tetragonal Y2Au2Al (P4/mbm) by r2SCAN → Im ε_inter at ħω = 0.5 eV 69, Im ε_inter at ħω = 0.75 eV 46, Im ε_inter at ħω = 1 eV 37, Im ε_inter at ħω = 1.25 eV 28, Im ε_inter at ħω = 1.5 eV 22, Im ε_inter at ħω = 2 eV 11
monoclinic V3FePt6 (P2_1/m) by r2SCAN → magnitude of the Fe spin magnetic moment with spin-orbit coupling 3.21 μB, net spin moment μS from a spin-orbit calculation 0.24 μB per formula unit
tetragonal HfCo4B4 (P4_2/n) by r2SCAN → nearest-neighbour B–B distance 1.77 angstrom, minimum Co–B interatomic distance 1.99 angstrom, minimum Hf–B interatomic distance 2.74 angstrom
rhombohedral Nb2V3Cr (R-3m) by r2SCAN → EFG tensor eigenvalue Vzz for Nb -0.49 ×10²¹ V/m², η of the EFG at Nb 0.00, absolute value of the nuclear quadrupole coupling constant of niobium 3.78 MHz, highest Nb NQR frequency 0.630 MHz, EFG tensor eigenvalue Vzz for V 1.56 ×10²¹ V/m², η of the EFG at V 0.29
C8H12Br2O4 (P21/c) by r²SCAN+rVV10 → b-axis hole mass mh,b 5.1 m0, hole eff. mass (25° from a) 6.0 m0, hole effective mass at 3° from [101] 18 m0
triclinic Tl2B4O7 (P-1) by r2SCAN → 2p-projected electron count per O site in the occupied bands 4.9, DOS-weighted average of E − E_VBM over occupied O 2p states -3.59 eV
trigonal WPtS3Te (P3m1), constrained to the VPtS3Te lattice by HSE06 → calculated E_gap 0.0 eV
monoclinic ScZr5N6 (C2/m) by TM → density of states within about 0.4 eV of the Fermi energy 0.308 states/eV per atom
monoclinic TlFe3Te3 (P2_1/m) by r2SCAN → volume dependence of the magnetic moment, ∂ln m/∂ln V 0.20, modulus of hydrostatic compression 29.5 GPa
cubic CsSnCl3 (Pm-3m), electron carriers by HSE06 + spin-orbit coupling → absolute Seebeck coefficient S(T = 900 K) at doping level N = 1e+18 cm⁻³ -470 μV K⁻¹, absolute Seebeck coefficient S(T = 900 K) at doping level N = 1e+19 cm⁻³ -291 μV K⁻¹, absolute Seebeck coefficient S(T = 900 K) at doping level N = 1e+20 cm⁻³ -152 μV K⁻¹
tetragonal Y3Rh4B4C3 (I4/mmm) by r2SCAN → Re(ε) at 633 nm 0.46, imaginary part of the dielectric constant at a wavelength of 633 nm 15
fergusonite TmNbO4, 600 K by r2SCAN → frequency ω at which the normalized cumulative κL of 100 nm grains reaches 50% 83 cm-1, frequency ω at which the normalized cumulative κL of 100 nm grains reaches 90% 412 cm-1
orthorhombic LaMn2PN (Cmcm) by r2SCAN → average QTAIM atomic volume of La 19.3 Å³, average QTAIM atomic volume of Mn 12.0 Å³, average QTAIM atomic volume of P 21.1 Å³, average QTAIM atomic volume of N 13.4 Å³
monoclinic InGaF4 (C2/c) by r2SCAN → minimum Ga–F interatomic distance 1.85 angstrom, minimum In–F interatomic distance 2.48 angstrom
tetragonal Ca2CuO2F2 (I4/mmm) by GW (G0W0 from HSE06) → renormalisation factor Z at the valence-band maximum 0.77, quasiparticle residue at the bottom of the conduction band 0.74
Cu3ScTe4 (P-43m) by r²SCAN+rVV10 → unscreened Drude plasma energy 3.60 eV, position of the lowest plasmon resonance 15.55 eV, solar absorptivity of the opaque material 61 %, daylight transmittance of a 10 nm film 80 %, interband ε2 averaged over 800–2500 nm 9.6